Calculations on SrAuGa (space group P6̄m2) with DFT (r2SCAN) yield a states at the Fermi level of 0.53 per eV per atom. Calculations on Y₃Sc (space group Cmcm) with DFT (r2SCAN) yield a resistivity times mean free path along worst axis of 34.9 ×10⁻¹⁶ Ω m² and a spin polarisation of current of 2 %. With r2SCAN+U, we obtain for LaZnNiFeO₆ (space group Cm) a mean Bader basin volume (La) of 16.5 Å³, a mean Bader basin volume (Zn) of 9.8 Å³, a mean Bader basin volume (Ni) of 7.8 Å³, a mean Bader basin volume (Fe) of 6.5 Å³ and a mean Bader basin volume (O) of 11.0 Å³. Calculations on Li3VO4·6H2O (space group R3) with DFT (r2SCAN) yield a hole mass (in the ab plane) of 29 m_e and a hole mass (along c) of 28 m_e.